Simulation summary

Q: What does r2SCAN give for the B_Mo–Mo_B double antisite in orthorhombic Mo2BC (molybdenum borocarbide) (Cmcm) (charge: 0) (remark: ends as another defect, in which an exchanged atom lies far from the site that it was given)?
A: The E_f (close antisite pair) is 7.59 eV.

Q: What does r2SCAN give for the Pd_Ti–Ti_Pd double antisite in hexagonal Ge1 Pd1 Ti1 (P-62m) (charge: 0)?
A: The E_f (close antisite pair) is 1.43 eV.

Task: estimate the r2SCAN+rVV10 result for the As_Sb–Sb_As double antisite in chalcopyrite-ordered Ga2SbAs (charge: 0).
Answer: E_f (close antisite pair) 0.14 eV

Q: What does r2SCAN give for the Mg_Sc–Sc_Mg double antisite in tetragonal Ga5 Mg1 Sc4 (P4/mmm) (charge: 0)?
A: The E_f (close antisite pair) is -0.74 eV.